{"compound": "Zr2RhIr", "space_group": "Cmcm", "method": "DFT-r2SCAN", "permittivity at 633 nm (ε1)": 2.5, "permittivity at 633 nm (ε2)": 21}
{"compound": "monoclinic MoP2", "space_group": "C2/m", "method": "DFT-r2SCAN", "permittivity at 633 nm (ε1)": 21, "permittivity at 633 nm (ε2)": 14}
{"compound": "tetragonal Rh4Ti5W", "space_group": "P4/mmm", "method": "DFT-r2SCAN", "permittivity at 633 nm (ε1)": 0.10, "permittivity at 633 nm (ε2)": 20}
{"compound": "Cu3Au", "space_group": "P63/mmc", "method": "DFT-r2SCAN", "permittivity at 633 nm (ε1)": -12, "permittivity at 633 nm (ε2)": 13}